Computed values

Sc2Cu2Ga (Immm) by r2SCAN meta-GGA → magnetic moment at the Sc site 0.16 μ_B
orthorhombic TiNb₆Rh (Cmmm) by r2SCAN meta-GGA → magnetic moment at the Ti site 0.36 μ_B
triclinic V₄OF₁₁ (P1̄) by r2SCAN+U → magnetic moment at the O site -0.17 μ_B
BaAgF4 (C2/c) by r2SCAN meta-GGA → magnetic moment at the Ag site 0.55 μ_B
tetragonal Cr₂AgAu₉ (P4/mmm) by r2SCAN meta-GGA → magnetic moment at the Cr site 3.89 μ_B
cubic InVF₆ (Fm3̄m) by r2SCAN+U → magnetic moment at the V site 1.55 μ_B
columbite-type NiV2O6 (Pbcn) by r2SCAN+U → magnetic moment at the Ni site 1.67 μ_B, magnetic moment at the V site 0.06 μ_B
monoclinic ThV₂O₆ (C2/m) by r2SCAN+U → magnetic moment at the V site 0.81 μ_B